Calculated properties

r²SCAN shifted to the HSE06 gap predicts that orthorhombic NdDyS$_3$ [Pnma] has a refractive index in the long-wavelength limit of 2.63, a high-frequency dielectric constant ε$_∞$ of 6.94, a refractive index at a wavelength of 589 nm of 2.85, a zero-frequency electronic birefringence Δn(0) of 0.042, a Δn(589 nm) of 0.037 and an optical absorption edge at 1 μm⁻¹ (direct transitions only) of 2.02 eV.

r²SCAN with HSE06 band edges gives Si on the S site in tetragonal silicon(IV) sulfide [I$\bar{4}$2d] (remark: further charges may be stable) a zero-phonon energy for hole capture at a centre of charge -1 of 2.60 eV, a lattice relaxation energy for hole capture by the -1 charge state of 0.40 eV, an avg. phonon energy (h⁺ capture at q = -1) of 48 meV, a luminescence band maximum for radiative capture of a hole by the defect with charge -1 of 2.20 eV and an emission bandwidth at 300 K for hole capture by a center of charge -1 of 0.38 eV.

PBEsol predicts that orthorhombic HMnOI [Pmc2$_1$] has an average volume per atom of 15.9 Å³ per atom.

PBEsol gives trigonal Mg$_2$V$_4$CN [P$\bar{3}$m1] a bulk modulus B$_0$ of 130 GPa.

rev-vdW-DF2 gives a (001) thin film of MgZrN$_2$ (t$_{film}$ ≈ 11 Å, surface ∥ parent {11-20}_hex) a calculated bandgap of 1.47 eV.

HSE06+SOC gives hole transport in orthorhombic LiCaSb [Pnma] a thermopower S with 1e+18 carriers/cm³ at 600 K of 443 μV K⁻¹, a thermopower S with 1e+19 carriers/cm³ at 600 K of 254 μV K⁻¹ and a thermopower S with 1e+20 carriers/cm³ at 600 K of 116 μV K⁻¹.

r²SCAN predicts that hexagonal La$_2$Cu$_6$P$_3$ [P$\bar{6}$2m] has a Drude plasma frequency of 3.22 eV, a root-mean-square Fermi velocity of 3.79 ×10⁵ m/s, a ρ·λ of 19.4 ×10⁻¹⁶ Ω m², a minimum unscreened plasma frequency of 3.04 eV, a largest principal value of ω$_p$ of 3.55 eV and a resistivity scaling figure of merit ρλ for the best axis of 15.0 ×10⁻¹⁶ Ω m².

r²SCAN+SOC predicts that holes in AgCuAl2O4 [P-6m2] (remark: The undoped crystal's own electrons and holes change the coefficient by 10 μV/K or more up to 10¹⁸ per cm³ at 900 K, and the second set's often at heavier doping and lower temperature too. Those values hang on the gap, and on giving electrons and holes the same relaxation time. r2SCAN usually makes a gap too narrow. HSE06 gives these bands a gap of 2.34 eV) has a thermopower S with 1e+18 carriers/cm³ at 600 K of 836 μV K⁻¹, a thermopower S with 1e+19 carriers/cm³ at 600 K of 638 μV K⁻¹, a thermopower S with 1e+20 carriers/cm³ at 600 K of 438 μV K⁻¹ and a thermopower S with 1e+21 carriers/cm³ at 600 K of 234 μV K⁻¹.